First-principles data

DFT (PBEsol) run on B2Ga4As3Sb3 (P3m1) finished: E_f = 0.20 eV atom⁻¹
DFT (r2SCAN) run on AgRbH2Cl4 (I222, no. 23), on the lattice of RbAgH2Br4 finished: avg. NN distance rNN = 1.949 Å, mean distance between the Cl site and its first-shell neighbors = 1.569 Å